PBEsol predicts that the manganese phosphide MnP (space group Pnma, #62) has a volume of the conventional unit cell (8 atoms) of 92.54 Å³.